Within r²SCAN+SOC, CB electrons in BaInAlF6 [P3m1, no. 156] is found to have a thermoelectric power (TEP) at room temperature with doping of 1e+18 per cubic centimetre of -569 μV/K, a thermoelectric power (TEP) at room temperature with doping of 1e+19 per cubic centimetre of -374 μV/K, a thermoelectric power (TEP) at room temperature with doping of 1e+20 per cubic centimetre of -206 μV/K and a thermoelectric power (TEP) at room temperature with doping of 1e+21 per cubic centimetre of -84 μV/K. LaAlTe3 [C2/m] was studied in r²SCAN+rVV10 shifted to the HSE06 gap, where its computed optical absorption onset relative to Eg equals 0.70 eV, its E_onset (direct absorption, α = 10/μm) equals 2.57 eV, its optical absorption coefficient for vertical transitions at a wavelength of 589 nm equals 1.6 per μm and its photovoltaic efficiency limit of a 0.5 μm film from direct optical transitions equals 15.1 %. Y2PtIn8 [P4/mmm] was studied in r2SCAN, where its Bader partial charge averaged over Y sites equals 1.48 e, its Bader partial charge averaged over Pt sites equals -1.33 e and its Bader partial charge averaged over In sites equals -0.20 e. Nd2AuP3 [Pnma] was studied in r2SCAN, where its shear modulus μ equals 41.1 GPa, its Young's modulus E equals 105 GPa, its Poisson's ratio (μ) equals 0.28, its density equals 7.28 g/cm^3, its bulk modulus equals 77.9 GPa and its elastic anisotropy (universal index) equals 0.42. Within r2SCAN, LaY2Pd2 [P4/mbm] is found to have a smallest palladium–palladium separation d_min of 2.89 Å, a shortest Y–Pd bond length of 3.05 Å and a shortest La–Pd bond length of 3.09 Å. Within HSE06, Tl2HgCl3F [Immm] is found to have a computed direct band gap of 3.39 eV, a computed band gap in the presence of spin-orbit coupling of 2.55 eV and a computed smallest direct gap including spin–orbit coupling (SOC) of 3.36 eV. Within r2SCAN, Sc4Mg3In [I4/mmm, no. 139] is found to have an optical absorption per unit volume of a small spherical particle in water between 400 and 700 nm of 22 μm²/μm³ and an optical absorption per unit volume of a small spherical particle in water between 700 and 1350 nm of 5.8 μm²/μm³. BaFe2O4 [Cmc21, no. 36] was studied in r²SCAN+U, with HSE06's ε∞, where its static relative permittivity equals 11.1. Within r2SCAN, reidite-type HfSiO4 is found to have a stiffness matrix element C11 of 474 GPa, a stiffness matrix element C12 of 200 GPa, a stiffness matrix element C13 of 160 GPa, a stiffness matrix element C33 of 356 GPa, a stiffness matrix element C44 of 105 GPa and a stiffness matrix element C66 of 158 GPa. Au5Zn2Al [Pbam, no. 55] was studied in r2SCAN, where its optical absorption per unit volume of a small spherical particle in water between 400 and 700 nm equals 16 μm²/μm³ and its optical absorption per unit volume of a small spherical particle in water between 700 and 1350 nm equals 2.8 μm²/μm³. Co6RhIr [P-6m2, no. 187] was studied in r2SCAN, where its ωp equals 5.16 eV, its root mean square (RMS) electron velocity on the Fermi surface equals 4.10 ×10⁵ m/s, its interconnect figure of merit ρλ equals 9.17 ×10⁻¹⁶ Ω m², its ωp,min equals 5.06 eV, its largest principal plasma frequency equals 5.36 eV and its resistivity × MFP along the best axis equals 6.94 ×10⁻¹⁶ Ω m². OsOF4 [P212121, no. 19] was studied in r²SCAN+rVV10, where its Bader partial charge averaged over Os sites equals 2.79 e, its Bader partial charge averaged over O sites equals -0.52 e and its Bader partial charge averaged over F sites equals -0.57 e. CaAgIn [P-62m, no. 189] was studied in r2SCAN, where its ⟨V_Bader⟩(Ca) equals 14.9 Å³, its ⟨V_Bader⟩(Ag) equals 28.9 Å³ and its ⟨V_Bader⟩(In) equals 29.4 Å³. Within HSE06, the Si–Si complex (Si_In–Si_In) in zinc-blende InP is found to have a binding energy of the complex (Si_In^• + Si_In^• → (Si_In-Si_In)^••, positive if bound) of -0.41 eV. a film of VB(001) [Cmcm] on ZnCN2(110) [I-42d] was studied in r²SCAN+rVV10, where its shortest interatomic distance across the interface equals 1.54 Å and its interface dipole potential step ΔV equals -0.98 eV. Within r2SCAN, UAuGe [P63/mmc, no. 194] is found to have a formation enthalpy of -0.49 eV atom⁻¹.